At the rVV10 level, Hf2PtSe3STe2 (space group Cm) shows a volume of 26 Å³/atom. At the DFT-r2SCAN level, a random solid solution of Ag3Sn0.25Sb0.75 (space group Pmmn) shows a volume of 19 Å³/atom. At the DFT-r2SCAN level, Ca6SnSiO2 (space group P4/mmm) ((110)-plane biaxial strain: +1.2%) shows a volume of 22 Å³/atom. According to rVV10, NdAlGe (space group I4_1md) has a volume of 23 Å³/atom. According to r²SCAN0, pyrochlore dysprosium titanate has a volume of 11 Å³/atom. According to rev-vdW-DF2, Sr2Te5Br2 (space group Cmcm) has a volume of 32 Å³/atom. According to N12, SiN2 (space group Pa-3) has a volume of 7 Å³/atom. At the r²SCAN+D3(BJ) level, Ti2VSi2Ge (space group Cmmm) shows a volume of 14 Å³/atom.